r2SCAN gives Mg$_{5}$AuGa$_{2}$ in No. 55 a B$_{0}$ of 54 GPa.
HSE06 gives Ba$_{16}$HgPt$_{7}$O$_{24}$ in No. 65 a theoretical E$_{g}$^SOC of 1.27 eV, a mass per unit volume of 8.10 g/cm³ and an energy above the lowest-energy combination of other phases of 13 meV atom⁻¹.